| formula | space group | case | theory | adsorption energy of H by BEEF-vdW [eV] | adsorption energy of CO by BEEF-vdW [eV] | adsorption energy of H less that of CO by BEEF-vdW [eV] |
|---|---|---|---|---|---|---|
| NaPd<sub>7</sub>CdTlB<sub>2</sub> | Pmma, #51 | (001)-oriented surface, slab: large | BEEF-vdW, on RPBE's structures | 0.29 | -0.81 | 1.10 |
| ZrCu<sub>2</sub>As<sub>2</sub> | P-3m1, #164 | (01-11)-oriented surface, slab: large | BEEF-vdW, on RPBE's structures | 0.56 | -0.72 | 1.29 |